KNa2Au3Bi2 [R-3m, No. 166] (without spin polarization) was studied in r²SCAN+rVV10, where its density equals 8.60 g/cm³, its cohesive energy equals 2.83 eV/atom and its states at Fermi level equals 0.01 per eV per atom.

Within r2SCAN, Tm5In2Bi2 [Cmce] is found to have a density of 9.83 g/cm³, an energy above competing phases of -10 meV/atom and a states at Fermi level of 0.48 per eV per atom.

Within r2SCAN, Cs2CaMn2Te4 [C2/m, No. 12] (remark: not the ground state) is found to have a density of 4.526 g/cm³, a mean distance to the nearest neighbour of 3.031 Å, a lattice constant a of 17.30 Å, a lattice constant b of 4.613 Å, a lattice constant c of 8.985 Å and a β of the conventional cell of 108.6 °.

Within r²SCAN+rVV10, LiIn4P3TeS [R3m, No. 160] is found to have a density of 4.57 g/cm³, an energy above competing phases of 53 meV/atom and a cohesive energy of 3.38 eV/atom.